HSE predicts that a (10-14)-oriented HfMgO3 surface [R-3, rhombohedral] (outermost layer a half-occupied layer of O, subsurface 2 O and MgHf, from the bulk band edges) has an E_vac − E_CBM of 1.62 eV.
r²SCAN gives a (11-2)-oriented Nb2Y5O12 surface [C2/m, monoclinic] (outermost layer O, subsurface NbO4, O and 2 Y, from the bulk band edges) an E_vac − E_CBM of 2.83 eV.
LDA gives a free-standing 2D crystal of Sn2ZrS6 [P-31m, trigonal] (3 layers) an E_vac − E_CBM of 6.22 eV.
HSE predicts that the (010) surface of Cu3O2F2 [P21/c] (9.0 Å film) has an E_vac − E_CBM of 4.04 eV.
r2SCAN+rVV10 predicts that a (10-10)-oriented Ge3Te2Se surface [P3m1, trigonal] (outermost layer a half-occupied layer of GeTe, subsurface GeSe, from the bulk band edges) has an E_vac − E_CBM of 4.14 eV.
HISS predicts that a (11-20)-oriented film of InCdPSe (about 8 Å thick (on the ordered crystal's own axes), with As for the outermost P) has an E_vac − E_CBM of 3.70 eV.
HSE gives a (001)-oriented TlKCl4 surface [I4_1/a, tetragonal] (7.5 Å film) an E_vac − E_CBM of 4.44 eV.
r2SCAN+rVV10 gives the (210) surface of Mg3CdTe4 [P-43m] (ending in half a plane of Mg over half a plane of Te, Mg (out of MgCd) and 2 Te, from the bulk band edges) an E_vac − E_CBM of 3.89 eV.